Simulation summary

crystal	space group	method	remark	energy difference ΔE vs. the rutile-type polymorph [meV/atom]
GeO2	Fm-3m	DFT-LDA	doubtful: it includes the strain energy of another functional's geometry	673.6
fluorite-type SiO2	Fm-3m	BKS (force field)	-	857.2
hexagonal HfO2	#180	GGA-PBEsol	-	347.6